{"compound": "half-Heusler LiCdN", "space_group": "#216", "method": "PET-OMAD-S (machine-learned potential)", "frequency of the lowest Γ-point optical mode (negative values denote imaginary frequencies) [cm-1]": 294.8}
{"compound": "W₂GeSi", "space_group": "#187", "method": "r2SCAN meta-GGA", "frequency of the lowest Γ-point optical mode (negative values denote imaginary frequencies) [cm-1]": 148.0, "phonon resistivity ρ_ph perpendicular to c at T = 300 K [uOhm cm]": 22.93, "phonon-limited resistivity along the c axis at 300 K [uOhm cm]": 9.017, "dimensionless electron–phonon coupling λ_el-ph": 0.206, "conduction-electron mean free path at 300 K [nm]": 14.37}